First-principles data

Formula	Space group	System	Functional	Remark	Result
Li3Tl	Fm-3m	under biaxial strain of +1% in the (111) plane, other dimensions fixed	MS1	-	average DOS within approximately ±0.2 eV of the Fermi level 0.374 states/eV per atom; Fermi velocity averaged over the Fermi surface 8.823 10⁵ m/s; ΔE vs. the undeformed cell 0.332 meV/atom; mean biaxial stress (tension positive) 0.801 GPa
Al2Tl2TeSe3	P3m1	-	DFT (PBEsol)	-	average DOS within approximately ±0.2 eV of the Fermi level 0.120 states/eV per atom; G_H 22.98 GPa; isotropic Young's modulus in the Voigt–Reuss–Hill (VRH) scheme 59.61 GPa; second-order elastic constant C11 76.35 GPa; second-order elastic constant C12 30.73 GPa; second-order elastic constant C13 37.70 GPa
NbV2Ge6	C222	-	r2SCAN meta-GGA	-	average DOS within approximately ±0.2 eV of the Fermi level 0.518 states/eV per atom
PdIn2	I4/mcm	(100) in-plane biaxial strain of +1.6%	optB88-vdW	-	average DOS within approximately ±0.2 eV of the Fermi level 0.387 states/eV per atom
Rh4Ni	Immm	-	r2SCAN meta-GGA	-	average DOS within approximately ±0.2 eV of the Fermi level 1.465 states/eV per atom
TiMo2Pt2Al3	P4mm	-	r2SCAN meta-GGA	-	average DOS within approximately ±0.2 eV of the Fermi level 0.476 states/eV per atom
ZrNbO4	R-3m	-	WC	-	average DOS within approximately ±0.2 eV of the Fermi level 1.035 states/eV per atom
U3RuRh2Sn3	P-6	(0001) in-plane biaxial strain of +0.5%	BEEF-vdW	-	average DOS within approximately ±0.2 eV of the Fermi level 1.434 states/eV per atom; spin polarisation near the Fermi level 70.63 %; maximum spin magnetic moment on a single atom 2.151 Bohr magnetons; ΔE vs. the undeformed cell 0.291 meV/atom; mean biaxial stress (tension positive) 0.695 GPa
V3Fe	Pm-3n	(001) in-plane biaxial strain of -2.25%	r2SCAN+rVV10	-	average DOS within approximately ±0.2 eV of the Fermi level 0.744 states/eV per atom; ΔE vs. the undeformed cell 20.19 meV/atom; mean biaxial stress (tension positive) -12.26 GPa
Ga4AlN2As3	R3m	-	r2SCAN meta-GGA	-	average DOS within approximately ±0.2 eV of the Fermi level 0.067 states/eV per atom
Ag6ZnSn2(1 1 0)	Immm	8.5 Å thick film	DFT (PBEsol)	doubtful	average DOS within approximately ±0.2 eV of the Fermi level 0.357 states/eV per atom
Cd4SnSe5	I4/mmm	+2% uniaxial strain along [110], other dimensions held	r2SCAN meta-GGA	-	average DOS within approximately ±0.2 eV of the Fermi level 0.129 states/eV per atom; ΔE vs. the undeformed cell 3.051 meV/atom; σ (uniaxial, tension positive) 2.034 GPa
AuHf(0 0 1)	P4/nmm	6.3 Å thick film	DFT (PBEsol)	-	average DOS within approximately ±0.2 eV of the Fermi level 1.946 states/eV per atom
Fr2NbBr6	Fm-3m	-	DFT (PBEsol)	-	average DOS within approximately ±0.2 eV of the Fermi level 1.133 states/eV per atom
ZrFeSb	P63mc	-	HISS	-	average DOS within approximately ±0.2 eV of the Fermi level 0.266 states/eV per atom; spin polarisation near the Fermi level -31.76 %; maximum spin magnetic moment on a single atom 2.710 Bohr magnetons
Ca2Rh3As	R-3m	+1% biaxial strain in the (0001) plane	DFT-LDA	-	average DOS within approximately ±0.2 eV of the Fermi level 0.544 states/eV per atom
Ta4W3	Cm	-	DFT (PBEsol)	-	average DOS within approximately ±0.2 eV of the Fermi level 0.765 states/eV per atom; G_H 86.61 GPa; isotropic Young's modulus in the Voigt–Reuss–Hill (VRH) scheme 233.0 GPa; Poisson's ratio (Voigt–Reuss–Hill average) 0.345; longitudinal wave speed c_L in a polycrystal 4.498 km s⁻¹; transverse acoustic velocity v_T in polycrystalline form 2.186 km s⁻¹
HfZrGa2	Amm2	-	DFT-LDA	-	average DOS within approximately ±0.2 eV of the Fermi level 0.563 states/eV per atom; Fermi velocity averaged over the Fermi surface 4.377 10⁵ m/s
In2NiCu	P4/mmm	on the lattice of Mg2NiCu	r2SCAN+rVV10	-	average DOS within approximately ±0.2 eV of the Fermi level 0.220 states/eV per atom; Fermi velocity averaged over the Fermi surface 10.84 10⁵ m/s
Ru3PtAl4	R-3m	under biaxial strain of +1.5% in the (0001) plane, other dimensions fixed	r2SCAN meta-GGA	doubtful: the average over energy may be far from the value at the Fermi level itself, and can even change the other way	average DOS within approximately ±0.2 eV of the Fermi level 0.314 states/eV per atom
PtAuAl2	Fm-3m	lattice fixed to that of PtPdAl2	DFT (PBEsol)	-	average DOS within approximately ±0.2 eV of the Fermi level 0.236 states/eV per atom; Fermi velocity averaged over the Fermi surface 11.58 10⁵ m/s
Ni4Ru3Al	Pmmm	(001) in-plane biaxial strain of -0.75%	DFT (PBEsol)	-	average DOS within approximately ±0.2 eV of the Fermi level 1.140 states/eV per atom; ΔE vs. the undeformed cell 1.414 meV/atom; mean biaxial stress (tension positive) -2.546 GPa
RhCo4Ga5(1 1 0)	P4/mmm	8.2 Å thick film	DFT-LDA	-	average DOS within approximately ±0.2 eV of the Fermi level 0.703 states/eV per atom; maximum spin magnetic moment on a single atom 0.005 Bohr magnetons
LiPdP	F-43m	-	r2SCAN meta-GGA	-	average DOS within approximately ±0.2 eV of the Fermi level 0.507 states/eV per atom; Fermi velocity averaged over the Fermi surface 7.431 10⁵ m/s; directionally averaged bare plasma frequency 7.248 eV; orientationally averaged ρλ figure of merit 7.344 10⁻¹⁶ Ω m²
Ni8SnGe	C2/m	-	r2SCAN meta-GGA	doubtful	average DOS within approximately ±0.2 eV of the Fermi level 0.943 states/eV per atom
AgAuIn2	P-3m1	lattice fixed to that of PdAuIn2	DFT (PBEsol)	-	average DOS within approximately ±0.2 eV of the Fermi level 0.394 states/eV per atom; Fermi velocity averaged over the Fermi surface 10.72 10⁵ m/s; directionally averaged bare plasma frequency 8.162 eV; ħω_p,ab 8.522 eV; intraband plasma energy for polarisation parallel to the c axis 7.389 eV; orientationally averaged ρλ figure of merit 8.797 10⁻¹⁶ Ω m²
HfZr3N2	Amm2	-	rev-vdW-DF2	-	average DOS within approximately ±0.2 eV of the Fermi level 0.490 states/eV per atom
Nb2CoRu3	Cmmm	-	DFT (PBEsol)	-	average DOS within approximately ±0.2 eV of the Fermi level 0.901 states/eV per atom
MnIn	P6/mmm	-	r2SCAN meta-GGA	-	average DOS within approximately ±0.2 eV of the Fermi level 0.485 states/eV per atom; spin polarisation near the Fermi level -43.41 %; maximum spin magnetic moment on a single atom 3.892 Bohr magnetons
MnFe2Ni	R-3m	-	PBEsol+SOC	-	average DOS within approximately ±0.2 eV of the Fermi level 1.222 states/eV per atom; maximum spin magnetic moment on a single atom 2.751 Bohr magnetons; maximum absolute local orbital moment 0.069 Bohr magnetons
Sn2Zn2SeTe3	R3m	-	r2SCAN+rVV10	-	average DOS within approximately ±0.2 eV of the Fermi level 0.080 states/eV per atom
CoNiCu3	Imm2	-	r2SCAN+rVV10	-	average DOS within approximately ±0.2 eV of the Fermi level 0.493 states/eV per atom; spin polarisation near the Fermi level -36.17 %; maximum spin magnetic moment on a single atom 1.994 Bohr magnetons